We ran r2SCAN+rVV10 on Y6PTe3S2 [C2/m, no. 12] and found that its 11 component of the elastic stiffness tensor in Voigt notation is 141 GPa, its 12 component of the elastic stiffness tensor in Voigt notation is 39.7 GPa, its 13 component of the elastic stiffness tensor in Voigt notation is 55.7 GPa, its 22 component of the elastic stiffness tensor in Voigt notation is 141 GPa, its 23 component of the elastic stiffness tensor in Voigt notation is 55.9 GPa and its 33 component of the elastic stiffness tensor in Voigt notation is 133 GPa. We ran DFT-HSE06 on Mg3MnH7 [P63/mmc] and found that its ε_inf is 4.32, its refraction index is 2.08, its optical anisotropy Δn is 0.052, its sub-bandgap reflectance is 0.123 and its electronic contribution to the polarizability is 12.0 Å³ per formula unit. When Sn2Sb2Te5 [P-3m1, no. 164] is calculated with HSE06 + SOC, the intrinsic conductivity normalised by the relaxation time τ at 300 K is 0.029 ×10¹⁸ per Ω m s, the intrinsic conductivity normalised by the relaxation time τ at 600 K is 0.59 ×10¹⁸ per Ω m s and the intrinsic conductivity normalised by the relaxation time τ at 900 K is 2.3 ×10¹⁸ per Ω m s. When BaPd4Ga4 [I4/m, no. 87] is calculated with DFT-r2SCAN, the cell volume per atom is 19.6 Å3/atom. When the point defect H(i) in wurtzite-derived CdGeN2 (growth conditions giving the lowest defect formation energy) is calculated with r2SCAN with HSE06 band edges, the midgap formation energy is 0.33 eV. We ran r2SCAN+rVV10 on Rh (111) deposited on Sr-terminated SrSnO3 (010) and found that its equilibrium interface separation d_eq is 2.35 Å. When Rb2Na2CeS4 [C2/m, no. 12] is calculated with DFT-HSE06, the computed energy band gap is 2.14 eV. We ran DFT-r2SCAN on AgGeIrO6 [C2/c, no. 15] and found that its n(Ag 4d) per atom summed over filled states is 9.4, its normalized first moment of the occupied Ag 4d projected density of states about E_F is -2.96 eV, its n(Ge 4s) per atom summed over filled states is 0.6, its normalized first moment of the occupied Ge 4s projected density of states about E_F is -8.01 eV, its n(Ge 4p) per atom summed over filled states is 0.9 and its normalized first moment of the occupied Ge 4p projected density of states about E_F is -5.58 eV. When BaAg2SnSe4 [I222, no. 23] is calculated with HSE06 + SOC, the n_i(600 K) is 2.8e+15 cm^-3 and the n_i(900 K) is 1e+17 cm^-3. When HfTi2Ni4Sb4 [I-42m, no. 121] is calculated with DFT-r2SCAN, the phonon frequency ω of the mode with the highest Raman intensity is 230 cm⁻¹, the percentage share of the strongest Raman line in the spectrum's area is 24, the scattering efficiency of the most intense Raman band is 2200 ×10⁻⁹ per cm per sr, the combined scattering efficiency of all Raman-active modes is 9000 ×10⁻⁹ per cm per sr and the average electronic permittivity ε_el is 19.26. When Sc3Mn2PdGe3 [Amm2, no. 38] is calculated with DFT-r2SCAN, the d ln M/d ln V is 0.63 and the B is 103 GPa. We ran DFT-r2SCAN on Ca2VO4 [I4/mmm] (on the lattice of Sr2VO4) and found that its wavenumber of the lowest-lying optical phonon at the Brillouin zone centre (negative if imaginary) is 70.28 cm⁻¹. We ran DFT-r2SCAN on Ti3Co2Si3 [Cmcm, no. 63] (-2.4% axial strain in the [010] direction) and found that its density of states within about 0.4 eV of the Fermi energy is 0.748 states/eV per atom, its strain-induced change in total energy is 5.756 meV/atom and its uniaxial stress (+ tensile, − compressive) is -5.368 GPa. When SrLa2Mg9 [R-3m, no. 166] is calculated with DFT-r2SCAN, the density of electronic states at ε_F is 0.79 per eV per atom. When RbLiMoO4 [Cc, no. 9] is calculated with DFT-r2SCAN, the max. thickness-shear k² is 8.7 %, the thin-film piezo coefficient e31f (max.) is 0.33 C/m2 and the maximum harvesting FOM (e_31,f)²/(ε_0ε_r) is 2.1 GPa. When TiMnSb [P4/nmm, no. 129] is calculated with SevenNet-l3i5 (machine-learned potential), the bulk modulus B_0 is 128 GPa. When Ag2In2Te3S [C2, no. 5] is calculated with r2SCAN+rVV10, the formation enthalpy is -0.37 eV/atom. We ran DFT-r2SCAN on Hf2CoAl3 [P6_3/mmc, no. 194] and found that its average net Bader charge per Hf atom is 1.08 e, its average net Bader charge per Co atom is -2.33 e and its average net Bader charge per Al atom is 0.06 e. We ran r2SCAN+rVV10 on amorphous Zn58Si30W12 oxide (remark: a learned potential made the glass) and found that its volumetric mass density is 4.64 g/cm3. When VW3 [Immm] (on the lattice of TaW3) is calculated with LAK, the density of states within about 0.2 eV of the Fermi energy is 0.405 states/eV per atom and the mean Fermi speed is 6.239 10⁵ m/s. When body-centered tetragonal In (001) on an orthorhombic YF3 (010) substrate is calculated with r2SCAN+rVV10 (remark: this method failed a lab check: work of separation), the ideal work of separation (W_sep) is 0.260 J m⁻². We ran DFT-r2SCAN on A15 Mo3Al [Pm-3n, no. 223] and found that its average net Bader charge per Mo atom is -0.36 e and its average net Bader charge per Al atom is 1.09 e. We ran DFT-r2SCAN on TmAlGe [Cmcm, no. 63] and found that its reflectance trough wavelength is 520 nm and its minimum reflectance of the dip is 50 %. When La4NiN2 [Cmcm, no. 63] is calculated with DFT-r2SCAN, the crystal density is 6.82 g/cm3, the decomposition energy ΔE_d (compound minus competing phases) is 81 meV/atom, the atomisation energy per atom is 5.17 eV/atom and the density of states at the Fermi level is 0.65 per eV per atom. We ran r2SCAN+U on NaPuO3 [Pnma, no. 62] and found that its n(Pu 6d) per atom summed over filled states is 1.5, its centroid of the occupied Pu 6d PDOS (E_VBM = 0) is -3.65 eV, its n(Pu 5f) per atom summed over filled states is 4.6, its centroid of the occupied Pu 5f PDOS (E_VBM = 0) is -2.07 eV, its n(O 2p) per atom summed over filled states is 4.7 and its centroid of the occupied O 2p PDOS (E_VBM = 0) is -2.67 eV. We ran r2SCAN + SOC on electrons in the conduction band of Mg3NF3 [Pm-3m, no. 221] and found that its maximum power factor per unit relaxation time (PF/τ) at 300 K is 2.7 ×10¹⁰ W/(m K² s), its maximum power factor per unit relaxation time (PF/τ) at 600 K is 7.4 ×10¹⁰ W/(m K² s) and its maximum power factor per unit relaxation time (PF/τ) at 900 K is 13 ×10¹⁰ W/(m K² s). We ran DFT-HSE06 on BaZn7O8 [P3m1, no. 156] and found that its cell volume per atom is 13.2 Å3/atom. When V3Se3S [Cm, no. 8] is calculated with MACE-MPA-0 (machine-learned potential) (remark: doubtful: it relaxed to a cell whose proportions differ from the given one's by over 8%), the bulk modulus B_0 is 64 GPa. When Na2Zn2Si2O7 [Ama2] is calculated with DFT-r2SCAN (remark: signs depend on the cell's orientation), the piezoelectric coefficient d15 is -0.3 pC/N, the piezoelectric coefficient d24 is 13.1 pC/N, the piezoelectric coefficient d31 is 1.0 pC/N, the piezoelectric coefficient d32 is 3.2 pC/N and the piezoelectric coefficient d33 is -4.6 pC/N. We ran PET-OMat-S+D3(BJ) (machine-learned potential) on the neutral point defect V(H) (site 1 of 2) in Y2H2BrI3 [P3m1, no. 156] (vs. pure elements, 32 atoms/cell) and found that its defect formation enthalpy ΔH_f is 1.24 eV. When Ba2HfO4 [I4/mmm] is calculated with Boltzmann equation in the hybrid HSE06, the proportion of lattice thermal conductivity due to interband phonon tunnelling at 300 K (Boltzmann transport, HSE06) is 7.80 %, the max-to-min anisotropy ratio of the phonon thermal conductivity at 300 K from HSE06 BTE calculations is 1.35, the HSE06 Boltzmann-transport lattice thermal conductivity κ_l along the poorest-conducting direction at 300 K is 3.05 W/m·K, the mean relative phonon linewidth at 300 K (HSE06) is 3.7 % and the direction-averaged lattice thermal conductivity κ_lat at 300 K from the HSE06 phonon BTE is 3.77 W/m·K. When Sr2Gd2Ge2O [I4/mmm, no. 139] is calculated with DFT-r2SCAN, the optical absorption per unit volume of a small spherical particle in water between 400 and 700 nm is 16 μm²/μm³ and the optical absorption per unit volume of a small spherical particle in water between 700 and 1350 nm is 4.6 μm²/μm³.